DFT results

Formula, Symmetry, Case, Theory, Remark, Result
Nb3AuN, Cmcm, -, DFT-r2SCAN, -, states at the Fermi level per eV per atom of its element (Nb 4d) 0.86; states at the Fermi level per eV per atom of its element (Au 5d) 0.15; states at the Fermi level per eV per atom of its element (N 2p) 0.055
ordered ReAl0.5Ga0.5Si, I-4m2, -, LAK, doubtful: it includes the strain energy of another functional's geometry, energy of formation -0.41 eV/atom
TiRuIrGa, F-43m, at 600 K, DFT-r2SCAN, -, frequency below which heat is carried (50%) 94 cm-1; frequency below which heat is carried (90%) 204 cm-1
BaEr2NiO5, Immm, -, r2SCAN+U, -, shear modulus 80.8 GPa; Young's modulus 206 GPa; Poisson ratio 0.27; density 8.43 g/cm³; hydrostatic bulk modulus 151 GPa; universal anisotropy index 0.62
ZnGeN2, Pca21, (101)-oriented surface, DFT-r2SCAN, may be polar, surface energy 2.28 J/m2
Tm4Ni13C4, Cmmm, -, DFT-r2SCAN, -, unscreened plasma energy of free electrons 2.17 eV; least unscreened plasma energy over polarisations 1.92 eV; lowest plasmon 11.89 eV; plasmonic quality −ε1/ε2 at 633 nm 0.04; sunlight absorbed by an opaque piece 44 %; daylight through a 10 nm film 27 %
C16H16S2, P21/c, -, r2SCAN+rVV10, -, electron density of states mass 3.7 m_e; effective density of conduction states at 300 K 1.8e+20 per cm³; distance to the next conduction band 0.00 eV; hole mass 3.4 m_e; hole density of states mass 3.0 m_e; effective density of valence states at 300 K 1.3e+20 per cm³
Sr2GaRuO6, C2/m, -, DFT-r2SCAN, -, mean Bader basin volume (Sr) 15.3 Å³; mean Bader basin volume (Ga) 6.7 Å³; mean Bader basin volume (Ru) 9.5 Å³; mean Bader basin volume (O) 12.0 Å³
YPt2Si, Cmcm, -, DFT-r2SCAN, -, unscreened plasma energy of free electrons 3.75 eV; least unscreened plasma energy over polarisations 3.04 eV; lowest plasmon 17.10 eV; sunlight absorbed by an opaque piece 51 %; daylight through a 10 nm film 24 %; width of hyperbolic range 0.00 eV
KSr4(BO3)3, Ama2, -, DFT-r2SCAN, -, elastic constant (C44) 47.7 GPa; elastic constant (C55) 40.1 GPa; elastic constant (C66) 37.2 GPa
PtNiCu3, Imm2, "(010)-oriented surface, 3.5 Å film", r2SCAN+rVV10, -, calculated band gap 0.00 eV
NiCu4Zn, C2/m, -, DFT-r2SCAN, -, nearest neighbours (Cu–Cu) 2.52 Å; nearest neighbours (Ni–Cu) 2.52 Å; nearest neighbours (Ni–Zn) 2.53 Å